Simulation summary

We ran r²SCAN on In2Sn2O7 (Fd-3m) and found that its electrons per atom (filled shells, In 5s) is 0.6, its band centre from the valence band top (filled shells, In 5s) is -4.99 eV, its electrons per atom (filled shells, In 5p) is 0.7, its band centre from the valence band top (filled shells, In 5p) is -3.27 eV, its electrons per atom (filled shells, Sn 5s) is 0.6 and its band centre from the valence band top (filled shells, Sn 5s) is -6.50 eV. We ran r²SCAN+rVV10 on monoclinic C4H12N4O6 (#15) and found that its electrons per atom (filled shells, N 2p) is 2.7 and its band centre from the valence band top (filled shells, N 2p) is -7.29 eV. When monoclinic Ba4CaIr3O12 (#12) is calculated with r²SCAN, the electrons per atom (filled shells, Ba 5p) is 5.9, the band centre from the Fermi level (filled shells, Ba 5p) is -12.29 eV, the electrons per atom (filled shells, Ir 5d) is 6.4, the band centre from the Fermi level (filled shells, Ir 5d) is -4.55 eV, the electrons per atom (filled shells, O 2p) is 5.0 and the band centre from the Fermi level (filled shells, O 2p) is -3.74 eV. When cubic HfIrPdGa (#216) is calculated with r²SCAN, the electrons per atom (filled shells, Hf 5d) is 2.9, the band centre from the Fermi level (filled shells, Hf 5d) is -3.60 eV, the electrons per atom (filled shells, Ir 5d) is 8.0, the band centre from the Fermi level (filled shells, Ir 5d) is -3.23 eV, the electrons per atom (filled shells, Pd 4d) is 9.2 and the band centre from the Fermi level (filled shells, Pd 4d) is -4.01 eV. We ran r²SCAN on orthorhombic CoRuSi (#62) and found that its electrons per atom (filled shells, Co 3d) is 7.8, its band centre from the Fermi level (filled shells, Co 3d) is -2.24 eV, its electrons per atom (filled shells, Ru 4d) is 7.6, its band centre from the Fermi level (filled shells, Ru 4d) is -3.10 eV, its electrons per atom (filled shells, Si 3p) is 2.8 and its band centre from the Fermi level (filled shells, Si 3p) is -4.92 eV. We ran r²SCAN+rVV10 on monoclinic Mg(ClO3)2·6H2O (#14) and found that its electrons per atom (filled shells, H 1s) is 0.4, its band centre from the valence band top (filled shells, H 1s) is -6.75 eV, its electrons per atom (filled shells, Cl 3p) is 2.4, its band centre from the valence band top (filled shells, Cl 3p) is -6.63 eV, its electrons per atom (filled shells, O 2p) is 4.9 and its band centre from the valence band top (filled shells, O 2p) is -3.09 eV. When orthorhombic Pt2O3 (#65) is calculated with r²SCAN, the electrons per atom (filled shells, Pt 5d) is 8.0, the band centre from the Fermi level (filled shells, Pt 5d) is -3.57 eV, the electrons per atom (filled shells, O 2p) is 4.8 and the band centre from the Fermi level (filled shells, O 2p) is -5.73 eV. When orthorhombic Li8As2Po (#71) is calculated with r²SCAN, the electrons per atom (filled shells, As 4s) is 1.7, the band centre from the valence band top (filled shells, As 4s) is -9.68 eV, the electrons per atom (filled shells, As 4p) is 4.9, the band centre from the valence band top (filled shells, As 4p) is -1.53 eV, the electrons per atom (filled shells, Po 6p) is 5.2 and the band centre from the valence band top (filled shells, Po 6p) is -2.78 eV. We ran r²SCAN+rVV10 on orthorhombic Cs2CaCuBr5 (#36) and found that its electrons per atom (filled shells, Cs 5p) is 6.0, its band centre from the valence band top (filled shells, Cs 5p) is -8.28 eV, its electrons per atom (filled shells, Cu 3d) is 9.9, its band centre from the valence band top (filled shells, Cu 3d) is -0.68 eV, its electrons per atom (filled shells, Br 4p) is 5.7 and its band centre from the valence band top (filled shells, Br 4p) is -3.15 eV. When monoclinic KCu2ICl2 (#11) is calculated with r²SCAN+rVV10, the electrons per atom (filled shells, Cl 3p) is 5.7 and the band centre from the valence band top (filled shells, Cl 3p) is -3.39 eV. We ran r²SCAN on hexagonal Ba2NiCuAs2 (#187) and found that its electrons per atom (filled shells, Ba 5p) is 6.0, its band centre from the Fermi level (filled shells, Ba 5p) is -13.43 eV, its electrons per atom (filled shells, Ni 3d) is 9.0, its band centre from the Fermi level (filled shells, Ni 3d) is -1.18 eV, its electrons per atom (filled shells, Cu 3d) is 9.8 and its band centre from the Fermi level (filled shells, Cu 3d) is -2.76 eV. When cubic CsRb2MnH6 (#225) is calculated with r²SCAN, the electrons per atom (filled shells, Cs 5p) is 5.9, the band centre from the Fermi level (filled shells, Cs 5p) is -11.13 eV, the electrons per atom (filled shells, Rb 4p) is 6.0, the band centre from the Fermi level (filled shells, Rb 4p) is -13.57 eV, the electrons per atom (filled shells, Mn 3d) is 5.7 and the band centre from the Fermi level (filled shells, Mn 3d) is -3.37 eV. When tetragonal Ca5Pd2In (#140) is calculated with r²SCAN, the electrons per atom (filled shells, Pd 4d) is 9.7, the band centre from the Fermi level (filled shells, Pd 4d) is -2.94 eV, the electrons per atom (filled shells, In 5s) is 1.7, the band centre from the Fermi level (filled shells, In 5s) is -5.23 eV, the electrons per atom (filled shells, In 5p) is 3.7 and the band centre from the Fermi level (filled shells, In 5p) is -1.04 eV. When monoclinic TlAlThS4 (#11) is calculated with r²SCAN+rVV10, the electrons per atom (filled shells, Tl 6s) is 1.9, the band centre from the valence band top (filled shells, Tl 6s) is -3.75 eV, the electrons per atom (filled shells, Tl 6p) is 0.8, the electrons per atom (filled shells, Al 3p) is 1.6, the electrons per atom (filled shells, Th 6d) is 2.2 and the electrons per atom (filled shells, Th 5f) is 0.6. We ran r²SCAN on hexagonal Ba4Nd4Zn3PtO15 (#186) and found that its electrons per atom (filled shells, Pt 5d) is 7.6, its band centre from the valence band top (filled shells, Pt 5d) is -3.55 eV, its electrons per atom (filled shells, O 2p) is 5.1 and its band centre from the valence band top (filled shells, O 2p) is -2.21 eV. We ran r²SCAN+rVV10 on triclinic C13H12N2O4S2 (#2) and found that its electrons per atom (filled shells, N 2p) is 3.3, its band centre from the valence band top (filled shells, N 2p) is -4.41 eV, its electrons per atom (filled shells, S 3p) is 3.8 and its band centre from the valence band top (filled shells, S 3p) is -3.43 eV. When monoclinic Hg3VS2F6 (#12) is calculated with r²SCAN+U+rVV10, the electrons per atom (filled shells, Hg 5d) is 9.9, the band centre from the valence band top (filled shells, Hg 5d) is -6.32 eV, the electrons per atom (filled shells, V 3d) is 2.7, the band centre from the valence band top (filled shells, V 3d) is -4.07 eV, the electrons per atom (filled shells, S 3p) is 4.7 and the band centre from the valence band top (filled shells, S 3p) is -3.21 eV. We ran r²SCAN on Pd2PtGa (P4/mmm) and found that its electrons per atom (filled shells, Ga 4p) is 2.0 and its band centre from the Fermi level (filled shells, Ga 4p) is -4.19 eV. We ran r²SCAN on tetragonal LaY2MgN (#123) and found that its electrons per atom (filled shells, La 5d) is 2.4, its band centre from the Fermi level (filled shells, La 5d) is -1.34 eV, its electrons per atom (filled shells, La 4f) is 0.1, its band centre from the Fermi level (filled shells, La 4f) is -1.82 eV, its electrons per atom (filled shells, Y 4d) is 1.9 and its band centre from the Fermi level (filled shells, Y 4d) is -1.44 eV. We ran r²SCAN on tetragonal Mg5CuAu4 (#123) and found that its electrons per atom (filled shells, Cu 3d) is 9.9, its band centre from the Fermi level (filled shells, Cu 3d) is -3.08 eV, its electrons per atom (filled shells, Au 5d) is 9.8 and its band centre from the Fermi level (filled shells, Au 5d) is -5.12 eV. When monoclinic AgBiSnTe3 (#11) is calculated with r²SCAN+rVV10, the electrons per atom (filled shells, Ag 4d) is 9.9, the band centre from the valence band top (filled shells, Ag 4d) is -4.27 eV, the electrons per atom (filled shells, Bi 6s) is 2.0, the band centre from the valence band top (filled shells, Bi 6s) is -10.82 eV, the electrons per atom (filled shells, Bi 6p) is 2.6 and the electrons per atom (filled shells, Sn 5s) is 1.9. When tetragonal ScRu2Ga (#123) is calculated with r²SCAN, the electrons per atom (filled shells, Ga 4p) is 2.1 and the band centre from the Fermi level (filled shells, Ga 4p) is -3.31 eV. We ran r²SCAN on monoclinic La8Rh2IrPt (#10) and found that its electrons per atom (filled shells, Ir 5d) is 7.9, its band centre from the Fermi level (filled shells, Ir 5d) is -3.07 eV, its electrons per atom (filled shells, Pt 5d) is 8.8 and its band centre from the Fermi level (filled shells, Pt 5d) is -4.07 eV. We ran r²SCAN on monoclinic Nb2V4Zn3N3 (#15) and found that its electrons per atom (filled shells, N 2p) is 4.1 and its band centre from the Fermi level (filled shells, N 2p) is -6.39 eV. We ran r²SCAN on orthorhombic Ag2Au3In (#65) and found that its electrons per atom (filled shells, In 5p) is 2.4 and its band centre from the Fermi level (filled shells, In 5p) is -4.23 eV. We ran r²SCAN on orthorhombic LaNpN3 (#74) and found that its electrons per atom (filled shells, Np 5f) is 3.8, its band centre from the valence band top (filled shells, Np 5f) is -1.51 eV, its electrons per atom (filled shells, N 2p) is 3.7 and its band centre from the valence band top (filled shells, N 2p) is -2.38 eV. When rhombohedral Bi6TeO12 (#148) is calculated with r²SCAN, the electrons per atom (filled shells, Bi 6s) is 1.7, the band centre from the valence band top (filled shells, Bi 6s) is -7.94 eV, the electrons per atom (filled shells, Bi 6p) is 1.3, the band centre from the valence band top (filled shells, Bi 6p) is -3.46 eV, the electrons per atom (filled shells, Te 5s) is 0.7 and the band centre from the valence band top (filled shells, Te 5s) is -9.60 eV. We ran r²SCAN+U on triclinic CuFeCr2O7 (#1) and found that its electrons per atom (filled shells, O 2p) is 4.9 and its band centre from the valence band top (filled shells, O 2p) is -4.05 eV. When Ca2Pt2In3Ga (Cm) is calculated with r²SCAN, the electrons per atom (filled shells, Ga 4s) is 1.3, the band centre from the Fermi level (filled shells, Ga 4s) is -6.43 eV, the electrons per atom (filled shells, Ga 4p) is 2.4 and the band centre from the Fermi level (filled shells, Ga 4p) is -2.98 eV. We ran r²SCAN on tetragonal Pd3Al (#140) and found that its electrons per atom (filled shells, Pd 4d) is 9.3, its band centre from the Fermi level (filled shells, Pd 4d) is -2.84 eV, its electrons per atom (filled shells, Al 3p) is 1.9 and its band centre from the Fermi level (filled shells, Al 3p) is -3.86 eV. When triclinic Ca2U2O7 (#2) is calculated with r²SCAN+U, the electrons per atom (filled shells, U 6d) is 1.6, the band centre from the valence band top (filled shells, U 6d) is -4.52 eV, the electrons per atom (filled shells, U 5f) is 2.6, the band centre from the valence band top (filled shells, U 5f) is -1.91 eV, the electrons per atom (filled shells, O 2p) is 4.8 and the band centre from the valence band top (filled shells, O 2p) is -3.46 eV. When orthorhombic Rh2SiSb (#26) is calculated with r²SCAN, the electrons per atom (filled shells, Rh 4d) is 8.4, the band centre from the Fermi level (filled shells, Rh 4d) is -3.11 eV, the electrons per atom (filled shells, Si 3p) is 2.6, the band centre from the Fermi level (filled shells, Si 3p) is -3.95 eV, the electrons per atom (filled shells, Sb 5s) is 1.5 and the band centre from the Fermi level (filled shells, Sb 5s) is -10.34 eV.